A pair of Sb_Y and Y_Sb antisite defects in Y3SbO7 in Cmcm (charge: 0) was studied in DFT-r2SCAN, where its energy to exchange two nearby atoms equals 2.27 eV. A pair of Ta_Y and Y_Ta antisite defects in YTa3N6 in P2_1/m (charge: 0) was studied in DFT-r2SCAN, where its energy to exchange two nearby atoms equals 1.44 eV. Within r2SCAN+rVV10, a pair of Mn_Sr and Sr_Mn antisite defects in SrMn2Sb2 in P-3m1 (charge: 0) is found to have an energy to exchange two nearby atoms of 2.96 eV. Within DFT-r2SCAN, a pair of Al_Rh and Rh_Al antisite defects in Hf6Rh7Al16 in Fm-3m (charge: 0) is found to have an energy to exchange two nearby atoms of 1.52 eV. Within r2SCAN+rVV10, a pair of Bi_Fr and Fr_Bi antisite defects in Fr3Bi2Cl9 in P-3m1 (charge: 0) is found to have an energy to exchange two nearby atoms of 3.16 eV. Within r2SCAN+rVV10, a pair of Se_Sn and Sn_Se antisite defects in SnSe2 (tin(IV) selenide) in R-3m (charge: 0) is found to have an energy to exchange two nearby atoms of 2.29 eV. A pair of Ga_In and In_Ga antisite defects in ordered In0.5Ga0.5N in Pmc2_1 (charge: 0) was studied in DFT-r2SCAN, where its energy to exchange two nearby atoms equals 0.15 eV.